compound	space group	functional	remark	result
CdCo₃O₄	R-3m	GGA-PBEsol	not the ground state	volume of the unit cell (hexagonal axes, 24 atoms) 239.1 Å³
L10 NiFe	-	PW91	-	unit cell volume 22.61 Å³; number of formula units Z 1; volume per atom 11.31 Å³
antiperovskite Sc₃SnC	-	WC	-	cell volume 90.24 Å³; number of formula units Z 1
Ag12NiIn3	P4/mmm	GGA-PBEsol	-	volume of the unit cell (16 atoms) 272.6 Å³